[HSE03] Sc2Co3Ga (R-3m): unit cell volume (hexagonal axes) = 249.8 Å³, number of formula units Z = 3
[DFT (r2SCAN)] V5RhSi2 (P-4m2): unit cell volume = 101.9 Å³, number of formula units Z = 1
[DFT (r2SCAN)] scheelite-type barium tungstate: unit cell volume = 403.9 Å³, number of formula units Z = 4
[PET-MAD-S 1.6+D3(BJ) (machine-learned potential)] Na2PdC2 (P-3m1): unit cell volume (5 atoms) = 86.69 Å³
[r2SCAN+rVV10] RhZrSbSe5 (Pm): conventional cell volume = 1093 Å³, number of formula units Z = 6, volume per atom = 22.78 Å³
[DFT (r2SCAN)] Nb3W (Pm-3n): cell volume = 142.1 Å³, number of atoms in the cell = 8, volume per atom = 17.76 Å³
[r2SCAN+rVV10] orthorhombic ZnGeN2 (Pna21): conventional cell volume (Z = 4) = 180.3 Å³
[PBE+U] CsNi2As6O18 (Cm): volume of the unit cell = 929.9 Å³, number of formula units Z = 2
[vdW-DF3-opt2] Zr4RuAlC2 (P-6m2): unit cell volume = 130.2 Å³, number of formula units Z = 1, volume per atom = 16.27 Å³
[DFT (r2SCAN)] LaNi4As2 (P42/mnm): volume of the conventional unit cell = 208.0 Å³, number of formula units Z = 2, volume per atom = 14.86 Å³
[PET-MAD-S 1.6 (machine-learned potential)] Sr2Zn2Al (Immm): unit cell volume = 263.9 Å³, number of atoms in the cell = 10
[SCAN+rVV10] In3GaSbPAs2 (Cm): cell volume V = 438.4 Å³, number of atoms in the cell = 16, volume per atom = 27.40 Å³